First-principles data

Ag6BrF7 [R3] by r2SCAN → energy separation between the two highest valence bands 0.00 eV
Ba4Bi2O [I4mm] by r²SCAN+rVV10 → energy separation between the two highest valence bands 0.00 eV
silica [P6522, #179] by r2SCAN → energy separation between the two highest valence bands 0.00 eV
Fr5TlF6 [C2/m] by r2SCAN → energy separation between the two highest valence bands 0.58 eV
C3H7MgNO7 [P212121, #19] by r²SCAN+rVV10 → energy separation between the two highest valence bands 0.00 eV
In2P2O7 [P21/c] by r2SCAN → energy separation between the two highest valence bands 0.00 eV
Zn2HfO4 [C2/m] by r2SCAN → energy separation between the two highest valence bands 0.03 eV
Mg1 S3 Zn2 [Cmc21, #36] by r2SCAN → energy separation between the two highest valence bands 0.00 eV